{"formula": "As2SeS2", "sg": "No. 14", "xc": "r²SCAN+rVV10", "a-axis lattice thermal conductivity at 300 K (r2SCAN, phonon BTE) [W/(m·K)]": 0.83, "r2SCAN lattice thermal conductivity κ_L in the b direction at 300 K from the phonon Boltzmann equation [W/(m·K)]": 1.33, "c-axis lattice thermal conductivity at 300 K from the Boltzmann transport equation with r2SCAN [W/(m·K)]": 2.31, "phonon MFP at 50% of cumulative κ_L at 300 K from the Boltzmann transport equation with r2SCAN [nm]": 27.4, "isotropic average of the lattice thermal conductivity tensor at 300 K without isotopic disorder (phonon Boltzmann equation, r2SCAN meta-GGA) [W/(m·K)]": 1.46, "four-phonon contribution to the total scattering rate of heat-carrying phonons at 300 K (BTE, r2SCAN) [%]": 9.8}
{"formula": "MgCuGe2O6", "sg": "No. 15", "xc": "hybrid DFT (HSE06)", "calculated energy gap [eV]": 3.6}
{"formula": "V3Ge", "sg": "No. 123", "xc": "DFT (r2SCAN)", "shortest V–Ge bond length [Å]": 2.61, "shortest V–V bond length [Å]": 2.61}
{"formula": "SnAlPt6", "sg": "No. 123", "xc": "DFT (r2SCAN)", "imaginary part of the dielectric constant due to interband transitions at 3 eV": 15, "imaginary part of the dielectric constant due to interband transitions at 5 eV": 8.5}